DFT results

Au5Mn [P-62m], at p = 9 GPa; PBEsol+SOC; net spin moment: 0.70 μB/atom
Al3Hf4Re9Sc2 [R-3m]; r2SCAN meta-GGA; net spin moment: 0.00 μB/atom